Calculations on Cs3TlIn2O6 (space group #12) with TM yield a unit-cell volume of 417.9 Å³ and a number of formula units Z of 2.
Calculations on HfSnTe4 (space group Cmc21) with HSE06+D3 yield a unit-cell volume (Z = 4) of 696.7 Å³.
Calculations on potassium metatantalate (KTaO3) (space group #65) with r²SCAN yield a unit-cell volume of 268.4 Å³ and a number of atoms in the cell of 20.
With DFT-LDA, we obtain for Hf3TiO8 (space group #65) a unit-cell volume of 240.2 Å³ and a number of formula units Z of 2.
Calculations on YCd2InO5 (space group #194) with SevenNet-0 (machine-learned potential) yield a unit-cell volume (Z = 2) of 283.3 Å³.
With DFT-LDA, we obtain for cadmium tetraphosphide (CdP4) (space group #14) a unit-cell volume (Z = 2) of 195.4 Å³.
With r2SCANh, we obtain for ErBiO3 (space group R3c) a unit-cell volume (hexagonal axes) of 467.1 Å³, a number of formula units Z of 6 and a volume per atom of 15.57 Å³.
With GGA-PBEsol, we obtain for RuNiCuAl3 (space group P4mm) a unit-cell volume (Z = 1) of 75.89 Å³.
Calculations on VSi (space group #198) with GGA-PBEsol yield a unit-cell volume of 104.2 Å³ and a number of atoms in the cell of 8.
Calculations on tetragonal CsAgCl2 with r²SCAN yield a unit-cell volume of 252.7 Å³ and a number of atoms in the cell of 8.
With r²SCAN, we obtain for V3W5 (space group #229) a unit-cell volume of 238.1 Å³ and a number of atoms in the cell of 16.
Calculations on MgZr2In (space group #69) with GGA-PBEsol yield a unit-cell volume of 337.8 Å³ and a number of atoms in the cell of 16.
Calculations on In3Au6BiSb2 (space group P1) with r²SCAN yield a unit-cell volume of 269.1 Å³, a number of formula units Z of 1 and a volume per atom of 22.42 Å³.
With GGA-PBEsol, we obtain for ordered Cs0.5K0.5PbBr3 (space group #38) a unit-cell volume of 710.0 Å³ and a number of atoms in the cell of 20.
With PET-OMAD-S (machine-learned potential), we obtain for Ta5VN6 (space group #8) a unit-cell volume (24 atoms) of 261.6 Å³.
With MACE-MPA-0 (machine-learned potential), we obtain for Mg3Y4Al (space group #123) a unit-cell volume of 212.1 Å³ and a number of atoms in the cell of 8.
Calculations on Fe2Co3 (space group R-3m) with r²SCAN yield a unit-cell volume (hexagonal axes, Z = 3) of 169.5 Å³ and a volume per atom of 11.30 Å³.
With r2SCAN+U, we obtain for Fe2O(PO4) (space group #2) a unit-cell volume of 180.0 Å³, a number of formula units Z of 2 and a volume per atom of 11.25 Å³.
With GGA-PBEsol, we obtain for TiSe (space group P-6m2) a unit-cell volume (2 atoms) of 33.06 Å³.
With GGA-PBEsol, we obtain for NbFe3Ga2 (space group #164) a unit-cell volume of 146.7 Å³, a number of atoms in the cell of 12 and a volume per atom of 12.23 Å³.
Calculations on HfZrMo4O16 (space group C2) with GGA-PBEsol yield a unit-cell volume of 563.6 Å³ and a number of atoms in the cell of 44.
With MS0, we obtain for PtPd3 (space group #139) a unit-cell volume (Z = 2) of 116.3 Å³.
Calculations on YGaN2 (space group P-4m2) with rSCAN yield a unit-cell volume of 58.72 Å³ and a number of formula units Z of 1.
With N12, we obtain for V3Al (space group #123) a unit-cell volume (Z = 1) of 53.25 Å³.
Calculations on MgTiIrAl (space group #216) with DFT-LDA yield a unit-cell volume of 231.2 Å³, a number of formula units Z of 4 and a volume per atom of 14.45 Å³.
With PET-OMAD-S (machine-learned potential), we obtain for La3AlO (space group #221) a unit-cell volume (Z = 1) of 125.5 Å³ and a volume per atom of 25.09 Å³.
Calculations on Ti4Pd3Al2 (space group C2/m) with r²SCAN yield a unit-cell volume of 278.5 Å³ and a number of atoms in the cell of 18.
Calculations on Co2PdNi2 (space group #12) with GGA-PBEsol yield a unit-cell volume (10 atoms) of 113.4 Å³.
With GGA-PBEsol, we obtain for diindium trioxide (In2O3) (space group #62) a unit-cell volume (Z = 4) of 237.8 Å³.
Calculations on NbBeB (space group #194) with GGA-PBEsol yield a unit-cell volume (6 atoms) of 59.40 Å³ and a volume per atom of 9.900 Å³.
With r2SCAN+U, we obtain for Ba3FeO4 (space group #167) a unit-cell volume (hexagonal axes, 48 atoms) of 904.3 Å³.
With r²SCAN, we obtain for KBiCu2F8 (space group #97) a unit-cell volume (24 atoms) of 340.1 Å³.